Computed values

[r2SCAN+U] MgNi4O8 [R-3m]: mean Bader charge (Mg) = 1.77 e, mean Bader charge (Ni) = 1.48 e, mean Bader charge (O) = -0.96 e
[r2SCAN] CaZn4Ge2 (calcium zinc germanide) [P2/m]: mean Bader charge (Ca) = 1.40 e, mean Bader charge (Zn) = 0.07 e, mean Bader charge (Ge) = -0.85 e
[r2SCAN+rVV10] K4GaBr7 (potassium gallium bromide) [C2]: mean Bader charge (K) = 0.85 e, mean Bader charge (Ga) = 1.41 e, mean Bader charge (Br) = -0.69 e
[r2SCAN+U] Rb3ZnMn2F9 (rubidium zinc manganese fluoride) [P-3m1]: mean Bader charge (Rb) = 0.90 e, mean Bader charge (Zn) = 1.51 e, mean Bader charge (Mn) = 1.64 e, mean Bader charge (F) = -0.83 e
[r2SCAN] Sr-Tl-Pb compound Sr4Tl3Pb [I4/mmm]: mean Bader charge (Sr) = 1.31 e, mean Bader charge (Tl) = -1.23 e, mean Bader charge (Pb) = -1.55 e
[r2SCAN] Ti-Cu-Ag compound Ti8Cu3Ag [P4/mmm]: mean Bader charge (Cu) = -1.20 e, mean Bader charge (Ag) = -1.00 e
[r2SCAN] BaGd2PtO5 [P4/mbm]: mean Bader charge (Ba) = 1.55 e, mean Bader charge (Gd) = 2.11 e, mean Bader charge (Pt) = 0.70 e, mean Bader charge (O) = -1.29 e
[r2SCAN+rVV10] KNa2SbI6 [R3]: mean Bader charge (K) = 0.83 e, mean Bader charge (Na) = 0.86 e, mean Bader charge (Sb) = 1.10 e, mean Bader charge (I) = -0.61 e
[r2SCAN] Ti-Co-Al compound TiCo3Al2 [Cmmm]: mean Bader charge (Ti) = 1.37 e, mean Bader charge (Co) = -1.67 e, mean Bader charge (Al) = 1.82 e
[r2SCAN] SrEuAg2S2F2 [P4mm]: mean Bader charge (Ag) = 0.29 e, mean Bader charge (Sr) = 1.64 e, mean Bader charge (Eu) = 1.66 e, mean Bader charge (S) = -1.08 e, mean Bader charge (F) = -0.85 e
[r2SCAN+rVV10] RbY6C2Br12 [P-1]: mean Bader charge (Rb) = 0.89 e, mean Bader charge (Y) = 1.88 e, mean Bader charge (C) = -1.58 e, mean Bader charge (Br) = -0.75 e
[r2SCAN] Zn2GeSiAs4 [I-42m]: mean Bader charge (Zn) = 0.56 e, mean Bader charge (Ge) = 0.54 e, mean Bader charge (Si) = 1.18 e, mean Bader charge (As) = -0.71 e
[r2SCAN] HfZrAuZn [Amm2]: mean Bader charge (Hf) = 1.37 e, mean Bader charge (Zr) = 1.31 e, mean Bader charge (Au) = -1.81 e, mean Bader charge (Zn) = -0.87 e
[r2SCAN+U] NiCrO4 [C2/m]: mean Bader charge (Ni) = 1.45 e, mean Bader charge (Cr) = 2.22 e, mean Bader charge (O) = -0.92 e
[r2SCAN] TaV14W [Cmmm]: mean Bader charge (Ta) = -0.36 e, mean Bader charge (V) = 0.12 e, mean Bader charge (W) = -1.38 e
[r2SCAN+rVV10] C32H28N10O4S2 [P-1]: mean Bader charge (C) = 0.24 e, mean Bader charge (H) = 0.17 e, mean Bader charge (O) = -1.38 e, mean Bader charge (N) = -1.33 e, mean Bader charge (S) = 3.15 e
[r2SCAN] Na2SrEuF8 [I-4m2]: mean Bader charge (Na) = 0.92 e, mean Bader charge (Sr) = 1.72 e, mean Bader charge (Eu) = 2.46 e, mean Bader charge (F) = -0.75 e
[r2SCAN] Mn-Rh-Pd-Al compound MnRhPdAl [I-4m2]: mean Bader charge (Mn) = 0.84 e, mean Bader charge (Rh) = -1.45 e, mean Bader charge (Pd) = -1.19 e, mean Bader charge (Al) = 1.79 e
[r2SCAN] La2Ru3Si5 (lanthanum ruthenium silicide) [P4/mnc]: mean Bader charge (La) = 1.44 e, mean Bader charge (Ru) = -0.88 e, mean Bader charge (Si) = -0.05 e
[r2SCAN] MnTi4Se8 (manganese titanium selenide) [F-43m]: mean Bader charge (Mn) = 1.15 e, mean Bader charge (Ti) = 1.68 e, mean Bader charge (Se) = -0.99 e
[r2SCAN] Y-Mg-Ni-Sn compound Y2MgNi4Sn3 [P-4m2]: mean Bader charge (Y) = 1.72 e, mean Bader charge (Mg) = 1.48 e, mean Bader charge (Ni) = -0.91 e, mean Bader charge (Sn) = -0.42 e
[r2SCAN+U+rVV10] Cs2CaMnI6 (cesium calcium manganese iodide) [P-3m1]: mean Bader charge (Cs) = 0.86 e, mean Bader charge (Ca) = 1.49 e, mean Bader charge (Mn) = 1.20 e, mean Bader charge (I) = -0.73 e
[r2SCAN] Ba-Au-Sn compound Ba3Au3Sn8 [C2/m]: mean Bader charge (Ba) = 1.27 e, mean Bader charge (Au) = -0.96 e, mean Bader charge (Sn) = -0.12 e
[r2SCAN] HoCoC (holmium cobalt carbide) [P42/mmc]: mean Bader charge (Ho) = 1.73 e, mean Bader charge (Co) = -0.06 e, mean Bader charge (C) = -1.66 e
[r2SCAN+U+rVV10] NaTl2TiCl6 (sodium thallium titanium chloride) [P-1]: mean Bader charge (Na) = 0.88 e, mean Bader charge (Tl) = 0.79 e, mean Bader charge (Ti) = 1.94 e, mean Bader charge (Cl) = -0.73 e
[r2SCAN+rVV10] La2Y2O (lanthanum yttrium oxide) [P4/mmm]: mean Bader charge (La) = 0.42 e, mean Bader charge (Y) = 0.33 e, mean Bader charge (O) = -1.50 e
[r2SCAN] YSc3O6 (yttrium scandium oxide) [Ia-3]: mean Bader charge (Y) = 2.21 e, mean Bader charge (Sc) = 2.09 e, mean Bader charge (O) = -1.42 e
[r2SCAN] Sr-Cu-Sn compound SrCuSn3 [Cmcm]: mean Bader charge (Sr) = 1.37 e, mean Bader charge (Cu) = -0.38 e, mean Bader charge (Sn) = -0.33 e
[r2SCAN] Li-Ca-Yb-Pb compound Li3Ca2YbPb3 [P-6m2]: mean Bader charge (Li) = 0.85 e, mean Bader charge (Ca) = 1.33 e, mean Bader charge (Yb) = 1.33 e, mean Bader charge (Pb) = -2.18 e
[r2SCAN+rVV10] Ba2Sc2Sb2P [I4/mmm]: mean Bader charge (Ba) = 1.22 e, mean Bader charge (Sc) = 1.58 e, mean Bader charge (Sb) = -1.83 e, mean Bader charge (P) = -1.95 e
[r2SCAN] La4CoGe2 [P21/m]: mean Bader charge (La) = 1.08 e, mean Bader charge (Co) = -0.94 e, mean Bader charge (Ge) = -1.69 e
[r2SCAN+rVV10] C11H10N2O3 [P-1]: mean Bader charge (C) = 0.18 e, mean Bader charge (H) = 0.09 e, mean Bader charge (O) = -0.74 e, mean Bader charge (N) = -0.37 e